Calculations on Li2PdSb2 (space group P21/c) with r2SCAN yield a V/N of 22 Å3/atom.